Calculated properties

NbSi5C3Ge3 in P3m1, #156; GFN1-xTB (tight binding); volume of the conventional unit cell 198.5 Å³; number of formula units Z 1; volume per atom 16.54 Å³
Sr10MnRu4O20 in I4/mmm, #139; DFT-r2SCAN; unit cell volume 950.6 Å³; number of atoms in the cell 70
full-Heusler Mn2VAl; revPBE+D3; conventional cell volume 187.8 Å³; number of atoms in the cell 16; volume per atom 11.74 Å³
ZrW2 in P6_3/mmc, #194; SevenNet-0 (machine-learned potential); cell volume 226.4 Å³; number of atoms in the cell 12
rock-salt NaCl in Fm-3m; DFT-PBE; volume of the conventional unit cell (Z = 4) 185.0 Å³
L10 CoPt; MACE-MPA-0 (machine-learned potential); volume of the unit cell (2 atoms) 27.05 Å³
Sr2NCl in R-3m, #166; PBE+D3; cell volume (hexagonal axes) 276.2 Å³; number of atoms in the cell 12
CsNa2H3 in Immm; DFT (LDA); unit cell volume 214.7 Å³; number of atoms in the cell 12
Ga4AlBN6 in P3m1, #156; PET-OMat-S (machine-learned potential); unit-cell volume (Z = 1) 127.3 Å³
K2BaMoWO8 in R3m, #160; DFT-r2SCAN; unit-cell volume (hexagonal axes, 39 atoms) 671.6 Å³; volume per atom 17.22 Å³
Mg2ZnO3 in Cmcm; DFT-HSE06; volume of the conventional unit cell 266.9 Å³; number of atoms in the cell 24
PdIrSi in P-62m, #189; PET-OMat-S (machine-learned potential); unit cell volume (9 atoms) 130.1 Å³
TiTaRu2 in P4/mmm; DFT (LDA); conventional cell volume (Z = 1) 57.98 Å³
NiFe in R-3m; PET-OMat-S (machine-learned potential); unit cell volume (hexagonal axes, Z = 3) 67.31 Å³
SnGe2Si6C in Cm, #8; PET-MAD-S 1.6 (machine-learned potential); unit cell volume 394.8 Å³; number of formula units Z 2
Nb4VB6 in Cmmm; SOGGA11; unit cell volume 233.4 Å³; number of atoms in the cell 22
Sc3CuO in Cmcm, #63; MACE-MPA-0 (machine-learned potential); conventional cell volume (20 atoms) 324.5 Å³
SrCaRu2O6 in I-42m, #121; SevenNet-0 (machine-learned potential); unit cell volume 243.6 Å³; number of atoms in the cell 20
CaOF in C2/m; LAK; volume of the unit cell (12 atoms) 159.6 Å³
Ti2TaMo5 in P4/mmm, #123; DFT-r2SCAN; volume of the unit cell 254.5 Å³; number of formula units Z 2; volume per atom 15.91 Å³
BaLaNSe in Pca2_1, #29; DFT-PBEsol; unit cell volume 469.4 Å³; number of formula units Z 4
V2Co5Si3 in I4/m; DFT-r2SCAN; unit cell volume (Z = 4) 441.6 Å³
AcIr2B2 in I4/mmm, #139; DFT-r2SCAN; unit cell volume 165.3 Å³; number of formula units Z 2
ZnSiSb2 in I-42d, #122; r²SCAN+rVV10; volume of the conventional unit cell (16 atoms) 433.8 Å³